First-principles data

Q: What does r²SCAN give for K3MgIr2O9 [P63/mmc]?
A: The E_f is -1.43 eV per atom.

Task: estimate the r²SCAN result for Ba8PtAu2Zn [P2/m].
Answer: E_f -0.47 eV per atom